At the DFT (PBEsol) level, Sc2Hf5ZrN8 (I4/mmm) shows a volume of the unit cell (32 atoms) of 362.1 Å³ and a volume per atom of 11.32 Å³.

According to SevenNet-0 (machine-learned potential), AgCu₄In (F-43m) has a cell volume V of 346.4 Å³ and a number of formula units Z of 4.

According to r2SCAN+rVV10, KPbTaSe₄ (P2₁/m) has a cell volume V of 431.8 Å³ and a number of atoms in the cell of 14.

At the rev-vdW-DF2 level, Bi₃Se₃O₂ (I4/mmm) shows a unit cell volume (32 atoms) of 735.5 Å³.

According to DFT (PBEsol), Zr₈Co₂FeNi (P422) has a volume of the unit cell of 212.7 Å³ and a number of atoms in the cell of 12.

At the MACE-MPA-0 (machine-learned potential) level, SrWO4 (R-3m) shows a unit-cell volume (hexagonal axes, Z = 3) of 228.7 Å³.

According to rVV10, In₂Sb₂SeSTe₄ (Cm) has a unit cell volume of 620.4 Å³, a number of atoms in the cell of 20 and a volume per atom of 31.02 Å³.

At the DFT (LDA) level, Zr₂Ni₂GeSi (Pmn2₁) shows a unit cell volume of 175.4 Å³ and a number of atoms in the cell of 12.

According to rVV10, UNi₄Pt (R3m) has a cell volume (hexagonal axes) of 259.4 Å³ and a number of formula units Z of 3.

At the DFT (r2SCAN) level, Ag₃ReCl₂F₆ (C2/m) shows a volume of the unit cell (24 atoms) of 425.5 Å³.

At the DFT (PBEsol) level, Ag₂TiInO₄ (C2/m) (remark: not the ground state) shows a cell volume V (Z = 2) of 215.5 Å³ and a volume per atom of 13.47 Å³.

According to DFT (r2SCAN), PtPd (Pm-3m) has a cell volume V (Z = 1) of 30.48 Å³.

According to DFT (r2SCAN), Co₆Zn₃SnPb₂ (Immm) has a unit cell volume of 331.3 Å³ and a number of atoms in the cell of 24.

According to rev-vdW-DF2, WRu₄Ga₃ (R-3m) has a cell volume V (hexagonal axes) of 336.0 Å³, a number of formula units Z of 3 and a volume per atom of 14.00 Å³.

According to DFT (r2SCAN), LiLu2Te4 (R-3m) has a volume of the conventional unit cell (hexagonal axes, 21 atoms) of 648.3 Å³.

According to PET-MAD-S 1.6 (machine-learned potential), Mg₃Y₃RhAgAu (P-6) has a unit-cell volume (Z = 1) of 202.6 Å³.

According to DFT (r2SCAN), Mg4Rh7Sb6 (Im-3m) has a volume of the conventional unit cell of 614.7 Å³ and a number of formula units Z of 2.

According to DFT (r2SCAN), LiCoSi₂O₆ (R3) has a unit-cell volume (hexagonal axes) of 236.5 Å³ and a number of formula units Z of 3.

At the DFT (r2SCAN) level, VNi₅Pt₆ (Cmmm) shows a conventional cell volume (24 atoms) of 317.3 Å³.

According to r2SCAN+U, PaNpVO₆ (P-31c) has a unit cell volume (Z = 2) of 247.5 Å³.

According to GFN1-xTB (tight binding), ZrTi₅N₆ (C2/m) has a unit cell volume (Z = 2) of 221.9 Å³.

At the DFT (r2SCAN) level, LaYW₂C₃ (Cm) shows a volume of the unit cell (14 atoms) of 222.3 Å³.

According to r2SCAN+rVV10, NaW₃Te₃ (P6₃/m) has a volume of the conventional unit cell of 344.5 Å³ and a number of atoms in the cell of 14.

At the DFT (r2SCAN) level, IrPt₅Ge₃ (I-4m2) shows a unit-cell volume of 293.6 Å³, a number of atoms in the cell of 18 and a volume per atom of 16.31 Å³.